When PrNi5 is measured, the Sommerfeld coefficient is 40 mJ/(mol K²).

Researchers measured Mo (enriched isotope Mo-96) and found that its Sommerfeld coefficient is 1.8 mJ/(mol K²).